Calculations on Na3H2F (I4/mmm) with r2SCAN+D3(BJ)-ATM yield a cell volume V (12 atoms) of 153.4 Å³ and a volume per atom of 12.78 Å³. With SevenNet-l3i5 (machine-learned potential), we obtain for A-type Lu2O3 (P-3m1) a cell volume V of 63.58 Å³ and a number of atoms in the cell of 5. With vdW-DF, we obtain for Ni7AuSn8 (P-3m1) a cell volume V of 306.9 Å³ and a number of formula units Z of 1. Calculations on PrB6 (Pm-3m) with PBEsol yield a cell volume V of 68.97 Å³, a number of atoms in the cell of 7 and a volume per atom of 9.852 Å³. With r2SCAN+SOC, we obtain for Hf2InB2 (Cmmm) a cell volume V of 148.1 Å³, a number of formula units Z of 2 and a volume per atom of 14.81 Å³. With r2SCAN, we obtain for Zr5NiSb3 (P6_3/mcm) a cell volume V (Z = 2) of 371.7 Å³. With SCAN, we obtain for ordered PbSe0.5S0.5 (P4/mmm) a cell volume V of 111.2 Å³ and a number of atoms in the cell of 4. Calculations on BaLaLuBe2O6 (Cm) with r2SCAN yield a cell volume V (22 atoms) of 288.2 Å³.